{"formula": "MnRu", "sg": "Pm-3m", "xc": "DFT (r2SCAN)", "plasma frequency [eV]": 6.29, "rms Fermi velocity [×10⁵ m/s]": 6.48, "resistivity times mean free path [×10⁻¹⁶ Ω m²]": 8.38, "spin polarisation of current [%]": 57}
{"formula": "orthorhombic LuOs2Al10", "sg": "Cmcm, no. 63", "xc": "DFT (r2SCAN)", "remark": "metallic, and in good metals electrons carry most of the heat", "bulk over shear modulus": 1.67, "longitudinal sound speed [km/s]": 6.00, "transverse sound speed [km/s]": 3.46, "mean sound speed [km/s]": 3.84, "Debye temperature [K]": 454, "minimum lattice thermal conductivity [W/(m K)]": 1.1}